Computed values

PBEsol+DMFT run on W2Ti (Cmcm, No. 63) finished: largest paramagnetic-state d-shell local moment at long times = 0.096 μB, largest equal-time local magnetic moment of any d shell = 1.595 μB, quasiparticle mass renormalisation = 1.050
PBEsol+DMFT run on WPt6Ni (P4/mmm, No. 123) finished: largest paramagnetic-state d-shell local moment at long times = 0.705 μB, largest equal-time local magnetic moment of any d shell = 1.043 μB
PBEsol+DMFT run on NbIrCo2 (Amm2, No. 38) finished: largest paramagnetic-state d-shell local moment at long times = 0.324 μB, largest equal-time local magnetic moment of any d shell = 1.724 μB, quasiparticle mass renormalisation = 1.492
PBEsol+DMFT run on Pd2Ni (C2/m, No. 12) finished: largest paramagnetic-state d-shell local moment at long times = 0.677 μB, largest equal-time local magnetic moment of any d shell = 1.063 μB
PBEsol+DMFT run on MgV2O5 (Cmcm) finished: largest paramagnetic-state d-shell local moment at long times = 1.016 μB, largest equal-time local magnetic moment of any d shell = 1.593 μB
PBEsol+DMFT run on ZrScTi2V2Ru2 (P-4m2, No. 115) finished: largest paramagnetic-state d-shell local moment at long times = 2.602 μB, largest equal-time local magnetic moment of any d shell = 2.958 μB
PBEsol+DMFT run on MgSc3Mn2 (P4/mmm, No. 123), on the lattice of MgSc3Ru2 finished: largest paramagnetic-state d-shell local moment at long times = 2.015 μB, largest equal-time local magnetic moment of any d shell = 2.650 μB
PBEsol+DMFT run on SrCa2Cu3O6 (C2/m, No. 12) finished: largest paramagnetic-state d-shell local moment at long times = 0.251 μB, largest equal-time local magnetic moment of any d shell = 0.897 μB, quasiparticle mass renormalisation = 1.478
PBEsol+DMFT run on Sr2ZrNbO6 (I4/m, No. 87) finished: largest paramagnetic-state d-shell local moment at long times = 0.343 μB, largest equal-time local magnetic moment of any d shell = 1.470 μB, quasiparticle mass renormalisation = 1.339
PBEsol+DMFT run on VTe4, nanosheet finished: largest paramagnetic-state d-shell local moment at long times = 1.637 μB, largest equal-time local magnetic moment of any d shell = 2.309 μB
PBEsol+DMFT run on CrTiZrN3 (I4mm, No. 107) finished: largest paramagnetic-state d-shell local moment at long times = 2.306 μB, largest equal-time local magnetic moment of any d shell = 2.759 μB
PBEsol+DMFT run on NaCr3O8 (C2/m, No. 12) finished: largest paramagnetic-state d-shell local moment at long times = 2.795 μB, largest equal-time local magnetic moment of any d shell = 2.989 μB
PBEsol+DMFT run on ScWFe (Imma, No. 74) finished: largest paramagnetic-state d-shell local moment at long times = 0.440 μB, largest equal-time local magnetic moment of any d shell = 1.829 μB, quasiparticle mass renormalisation = 1.406
PBEsol+DMFT run on CrRh4CuGa2 (P4/mmm), at 7.5 GPa finished: largest paramagnetic-state d-shell local moment at long times = 2.883 μB, largest equal-time local magnetic moment of any d shell = 3.229 μB
PBEsol+DMFT run on Ti5TaIr2 (P-4m2, No. 115) finished: largest paramagnetic-state d-shell local moment at long times = 0.192 μB, largest equal-time local magnetic moment of any d shell = 1.624 μB
PBEsol+DMFT run on Ba2SrRuO6 (R-3, No. 148) (remark: not the ground state) finished: largest paramagnetic-state d-shell local moment at long times = 1.454 μB, largest equal-time local magnetic moment of any d shell = 2.105 μB, quasiparticle mass renormalisation = 2.213